Simulation summary

| compound | symmetry | theory | net moment [μB/formula unit] |
|---|---|---|---|
| WSb2O6 | P-1 | DFT-r2SCAN | 0.00 |
| Ag2SrZrO4 | C2/m | DFT-PBE | 0.00 |